First-principles data

Calculations on Zr2VCN2 (#44) with r2SCAN yield a formation energy of -1.36 eV per atom. Calculations on Zn13Au (#12) with r2SCAN yield a formation energy of 0.00 eV per atom.